DFT results

BaAgInSn2 (I4mm), (112) facet | DFT (r2SCAN) (remark: on the In side of (112), C next to In, H to Ba, In and Sn) | CH4 dissociated-state energy with the fragments next to each other (r2SCAN meta-GGA): 1.09 eV